Computed values

Formula & Symmetry & System & Theory & Remark & Result \\
\hline
K2Ca(CO3)2 & R-3m & electrons & r2SCAN+SOC & - & thermopower at 600 K for a doping level of 1e+18 cm⁻³ -579 μV K⁻¹; thermopower at 600 K for a doping level of 1e+19 cm⁻³ -382 μV K⁻¹; thermopower at 600 K for a doping level of 1e+20 cm⁻³ -201 μV K⁻¹; thermopower at 600 K for a doping level of 1e+21 cm⁻³ -88 μV K⁻¹ \\
Pd5GaAs & P4/mmm & - & r²SCAN & - & real part of the dielectric constant at a wavelength of 633 nm -10; imaginary relative permittivity (2nk) at 633 nm 34 \\
Na4GeO4 & P-1 & Yb on Na's site, site 2i at 0.26 0.24 0.01 & r2SCAN with HSE06 band edges & further charges may be stable & E(+2/+1) - E$_{VBM}$ 2.07 eV; E$_{CBM}$ - E(+2/+1) 2.59 eV \\
SrHf$_{0.625}$Zr$_{0.375}$O$_{3}$ & I4/mcm & randomly substituted solid solution & r²SCAN & The cell didn't keep the structure that is given, since the atoms of one kind of site moved 0.35 Å together, so its values are those of a distorted form & heat of formation -3.62 eV/atom \\
LaRh$_{2}$GaSn intermetallic & P4/nmm & - & r²SCAN & - & average Bader volume of La 22.0 Å^3; average Bader volume of Rh 21.9 Å^3; average Bader volume of Ga 15.5 Å^3; average Bader volume of Sn 20.6 Å^3 \\
niobium titanium molybdenum telluride NbTiMoTe$_{6}$ & P3m1 & - & r2SCAN+rVV10 & - & density of states within about 0.2 eV of the Fermi energy 0.475 states/eV per atom \\
Nd$_{11}$Au$_{4}$In$_{9}$ intermetallic & Cmmm & (110) surface & r²SCAN & - & γ$_{surf}$ 0.92 J m⁻² \\
cesium thallium fluoride Cs$_{2}$TlF$_{6}$ & Fm$\bar{3}$m & - & r²SCAN & - & F spin moment magnitude (with SOC) 0.15 μ_B; total spin magnetic moment with spin-orbit coupling 0.99 μB per formula unit \\
rubidium copper vanadium sulfide RbCu$_{2}$VS$_{4}$ & Ama2 & Mg-on-Cu substitution, position 4a, x/a = 0, y/b = 0, z/c = 0.26 & r2SCAN with HSE06 band edges & - & zero-phonon line energy E$_{ZPL}$ for capture of an electron by the defect with charge +1 1.12 eV; lattice relaxation energy for electron capture by the +1 charge state 0.19 eV; average phonon energy for electron capture in charge state +1 37 meV; lower limit on the Huang–Rhys factor for electron capture by a center of charge +1 5.1; classical barrier for electron capture by multiphonon emission at a center of charge +1 1.15 eV; E$_{em}$ (radiative e⁻ capture, initial charge +1) 0.93 eV \\
V$_{2}$CN & P6$_{3}$/mmc & - & r²SCAN & - & bulk modulus K 329 GPa \\
Ag₂ZnGeS₂Se₂ & Fmm2 & - & r²SCAN & - & wavenumber of the lowest-lying optical phonon at the Brillouin zone centre (negative if imaginary) 37.34 cm^-1 \\
AlPSe$_{3}$ & C2/m & - & r2SCAN+D3(BJ) & - & lattice parameter along the a axis 17.03 Å; lattice constant b 3.457 Å; unit cell dimension c 10.04 Å; mass per unit volume 3.822 g/cc; mean nearest-neighbour distance 2.360 Å; cell angle beta (conventional cell) 119.9 degrees \\
ZrAuAl & F-43m & - & LAK & - & cell volume per atom 21.3 Å3/atom \\
Zr$_{6}$AuAg intermetallic & I4/mmm & - & EAM (force field) & - & elastic stiffness c44 47.35 GPa; ν$_{H}$ 0.378; longitudinal sound speed in the polycrystalline material 4.141 km/s; polycrystalline transverse sound velocity 1.832 km/s; Debye temperature from elastic constants 219.1 K \\
δ1-lithium zinc phosphate & - & at T = 600 K & r²SCAN & - & median mean free path of heat-carrying phonons 34 nm; median phonon group velocity (heat-carrying modes) 2.8 km/s; median lifetime of heat-carrying phonons 11 ps \\
V$_{3}$AsTe$_{3}$ & P6$_{3}$/m & - & r²SCAN & - & average Bader volume of V 11.3 Å^3; average Bader volume of As 22.8 Å^3; average Bader volume of Te 35.3 Å^3 \\